Computed values

We ran DFT (r2SCAN) on Ru2HfAl (P4/mmm) and found that its elastic constant C11 is 381 GPa, its elastic constant C12 is 118 GPa, its elastic constant C13 is 127 GPa, its elastic constant C33 is 402 GPa, its elastic constant C44 is 70.8 GPa and its elastic constant C66 is 103 GPa. We ran DFT (r2SCAN) on Y3PtAu2 (P4/mmm) and found that its elastic constant C11 is 150 GPa, its elastic constant C12 is 79.0 GPa, its elastic constant C13 is 80.1 GPa, its elastic constant C33 is 142 GPa, its elastic constant C44 is 33.9 GPa and its elastic constant C66 is 34.6 GPa. We ran DFT (r2SCAN) on NiAgIn4 (P4/mmm) and found that its elastic constant C11 is 117 GPa, its elastic constant C12 is 52.0 GPa, its elastic constant C13 is 55.6 GPa, its elastic constant C33 is 100 GPa, its elastic constant C44 is 33.2 GPa and its elastic constant C66 is 32.7 GPa. When orthorhombic CdP2 is calculated with DFT (r2SCAN), the elastic constant C44 is 41.0 GPa, the elastic constant C55 is 31.1 GPa and the elastic constant C66 is 30.9 GPa.